When C on As's site next to O on As's site in zinc-blende AlAs (F-43m) is calculated with HSE06, the binding energy (> 0 is attractive) for C_{As}^{-1} + O_{As}^{+1} → (C_{As}–O_{As})^{0} is 0.72 eV and the binding energy (> 0 is attractive) for C_{As}^{-1} + O_{As}^{-1} → (C_{As}–O_{As})^{-2} is -0.08 eV.
When orthorhombic Sb2S3 (101) on top of tetragonal PbTiO3 (100) is calculated with r2SCAN+rVV10 with HSE06 band edges, the hole barrier from Sb2S3 into PbTiO3 is 1.01 eV and the electron barrier from PbTiO3 into Sb2S3 is -0.06 eV.
When CsKSeO3 (P-3m1, trigonal) is calculated with r2SCAN + spin-orbit coupling, the magnitude of the valence-band spin splitting is 0.00 meV, the spin-splitting parameter α of the valence band is 0.00 eV Å, the conduction-band spin splitting is 0.00 meV and the spin-splitting parameter α of the conduction band is 0.00 eV Å.
When ScTiRuIr (F-43m, cubic) is calculated with r2SCAN, the electronic density of states N(EF) with SO coupling is 0.11 per eV per atom and the cohesive energy with SOC is 6.21 eV atom⁻¹.
When PbGe7 (Pmm2, orthorhombic) is calculated with PET-OMat-S (machine-learned potential), the volume is 26.2 Å³ per atom.
When ZrNiSi4 (R-3m, rhombohedral) is calculated with r2SCAN, the crystal density is 4.651 g cm⁻³, the mean distance to the closest neighbouring atom is 2.377 Å, the a-axis length is 3.692 Å, the unit cell dimension c is 23.80 Å and the mean distance d_avg of the 8 nearest atoms from the Zr site is 2.777 Å.
When a vacancy–aluminum defect pair (V_{O}–Al_{Mg}) in rock-salt MgO is calculated with r2SCAN, the trap level Et − Ev (+3/+2) is 1.44 eV and the trap level Et − Ev (+2/+1) is 2.56 eV.
When TiFeCuSn (F-43m) is calculated with r2SCAN, the unscreened free-electron (Drude) plasma energy is 3.64 eV, the lowest plasmon energy is 15.58 eV, the solar-weighted absorptance of an optically thick sample is 50 %, the luminous transmittance T_lum for a 10 nm thin film is 26 % and the mean imaginary part of the interband dielectric function from 800 to 2500 nm is 25.
We ran HSE06 with r2SCAN's spin-orbit shift on a HfSe2/MoTe2 van der Waals heterostructure and found that its calculated Eg(MoTe2) is 1.37 eV and its calculated Eg(HfSe2) is 1.13 eV.
When Sr2ZnAsN (P21/m, monoclinic) (for T = 300 K) is calculated with r2SCAN, the median group velocity vg of the heat carriers in the direction of maximum thermal conductivity is 1.7 km s⁻¹ and the median lifetime of heat-carrying phonons along the direction of highest thermal conductivity is 8.6 ps.
We ran r2SCAN+rVV10 on C3H5CdNO2S (P212121) and found that its pressure coefficient of the band gap dE_g/dP is 52.4 meV/GPa, its calculated volumetric deformation potential of the energy gap is -1.86 eV, its calculated logarithmic volume derivative of the minimum direct bandgap is -1.15 eV and its bulk modulus (K) is 35.5 GPa.
When Ge in dilute solid solution in Cu2MnAl Heusler alloy is calculated with r2SCAN (remark: it replaces Al; with a chemical potential of -0.54 eV for the replaced atom), the solution energy relative to the elemental solute is 0.32 eV.
We ran r2SCAN on SrPd2Si2 (I4/mmm) and found that its (1/ρ)(dρ/dT) at 300 K is 0.36 % per K, its ρ(77 K) is 3.9 micro-ohm cm, its lowest 8 nm nanowire resistivity among the three axes at 300 K is 29 micro-ohm cm, its 300 K current-weighted mean free path of conduction electrons is 5.4 nm, its Drude lifetime τD at T = 300 K is 7.2 fs and its electron thermal conductivity ke at 300 K (WF law) is 31 W m-1 K-1.
We ran r2SCAN on LaNiAl9 (P63/mmc, hexagonal) and found that its La 5d orbital occupancy per atom is 2.2, its EF-referenced center of mass of the occupied La 5d partial DOS is -2.63 eV, its La 4f orbital occupancy per atom is 0.2, its EF-referenced center of mass of the occupied La 4f partial DOS is -1.29 eV, its Ni 3d orbital occupancy per atom is 8.9 and its EF-referenced center of mass of the occupied Ni 3d partial DOS is -3.06 eV.
We ran r2SCAN+rVV10 on C14H16N8O4Pt (P-1, triclinic) and found that its modulus of rigidity (G) is 5.3 GPa, its elastic modulus (E) is 14.1 GPa, its transverse contraction ratio is 0.32, its crystal density is 2.16 g cm⁻³, its bulk modulus (K) is 12.8 GPa and its Ranganathan–Ostoja-Starzewski anisotropy index is 1.4.
We ran r2SCAN on Na2Cu2Si4O11 (P-1) and found that its elastic stiffness constant C24 is 11.2 GPa, its elastic stiffness constant C25 is -13.6 GPa, its elastic stiffness constant C26 is -20.8 GPa, its elastic stiffness constant C34 is 21.1 GPa, its elastic stiffness constant C35 is -18.2 GPa and its elastic stiffness constant C36 is -11.7 GPa.
We ran r2SCAN on Ca2PdCuP2 (P-6m2) and found that its elastic stiffness constant C11 is 184 GPa, its elastic stiffness constant C12 is 86.6 GPa, its elastic stiffness constant C13 is 36.0 GPa, its elastic stiffness constant C33 is 112 GPa and its elastic stiffness constant C44 is 37.0 GPa.
We ran r2SCAN on CoNi3 (I4/mmm, tetragonal) and found that its cobalt electric field gradient (Vzz) is -2.20 ×10²¹ V/m², its ηQ(Co) is 0.00, its magnitude of e²qQ/h at the Co site is 22.3 MHz and its highest zero-field quadrupole resonance frequency of the Co nuclei is 4.78 MHz.
When W2Ir3B5 (Imm2, orthorhombic) is calculated with r2SCAN, the elastic stiffness constant C11 is 630 GPa, the elastic stiffness constant C12 is 162 GPa, the elastic stiffness constant C13 is 151 GPa, the elastic stiffness constant C22 is 681 GPa, the elastic stiffness constant C23 is 233 GPa and the elastic stiffness constant C33 is 528 GPa.
When BaPd4Si12 (Im-3) is calculated with r2SCAN, the volume is 17.7 Å³ per atom.
We ran r2SCAN+rVV10 on a tetragonal ZrGeO4 (001)/orthorhombic ScAlO3 (100) junction and found that its interfacial work of separation is 1.56 J m⁻², its shortest distance across the interface is 1.92 Å and its interface dipole is 0.14 eV.
We ran r2SCAN+rVV10 on C17H14CuN5S (P-1) and found that its electron m* at 3° relative to the a axis is 2.1 m0, its electron effective mass at 2° from the normal to the ac plane is 4.0 m0 and its me* at 2° from the ab-plane normal is 34 m0.
We ran r2SCAN+rVV10 with HSE06 band edges on W(110) on Li3PO4(110) (lithiophosphate structure) and found that its barrier height ΦBn is 4.31 eV.
We ran HSE06 on HoCrO4 (I41/amd) and found that its birefringence at 193 nm from the HSE06 band structure is 0.491 and its HSE06 refractive index at 193 nm is 2.47.